monoclinic LuNi2B2 (lutetium nickel boride) [C2/c, No. 15]
functional: r2SCAN
average volume per atom: 11.6 Å³ per atom

SrPuO5 [C2/c]
functional: HSE06
theoretical direct gap Eg^dir: 2.32 eV

monoclinic Pu3O5N [C2/c, No. 15]
functional: r2SCAN+U
electric field gradient (EFG) Vzz at nitrogen nuclei: -1.73 ×10²¹ V/m²
N-site field-gradient asymmetry parameter: 0.38
N NQCC (absolute value): 0.854 MHz
highest pure quadrupole resonance frequency of nitrogen: 0.722 MHz

monoclinic Cu2Ga2TeS3(11-1) surface [C2, No. 5], terminated by CuGaTeS over Cu, from the bulk band edges
functional: HSE06
VBM depth below vacuum: 5.59 eV

monoclinic AgGa5Se8 (silver gallium selenide) [C2, No. 5], absolute temperature 600 K
functional: r2SCAN
median free path ℓ of the phonons that carry heat: 36 nm
κ-weighted median phonon speed: 1.8 km/s
median relaxation time of heat-carrying phonons: 17 ps

rhombohedral Li4Y3PaSe8 (lithium yttrium protactinium selenide) [R-3m, No. 166]
functional: r2SCAN
density of states at the Fermi level with spin-orbit coupling: 0.39 per eV per atom

NaGaO2 [R-3m]
functional: HSE06
theoretical band gap Eg: 2.62 eV

monoclinic La3LuO6 (lanthanum lutetium oxide) [Cm, No. 8]
functional: PBEsol
theoretical band gap Eg: 3.83 eV

monoclinic In3GaSb4Se4 [Cm, No. 8]
functional: r2SCAN+D3(BJ)
theoretical band gap Eg: 1.04 eV

monoclinic Co4InO8 (cobalt indium oxide) [Cm, No. 8]
functional: r2SCAN+U
electron occupation of the 2p subshell per oxygen atom: 4.9
centre of gravity of the occupied O 2p states with respect to the top of the valence band: -3.41 eV

orthorhombic POBr3 [Pnma, No. 62]
functional: r2SCAN+rVV10
electron effective mass along the b axis: 0.92 mₑ
electron mass parallel to the c-axis: 1.2 mₑ
me* along a: 2.6 mₑ

cubic Mg-Cu-Ag-Ga compound MgCuAgGa [F-43m, No. 216]
functional: r2SCAN
heat of formation: -0.09 eV per atom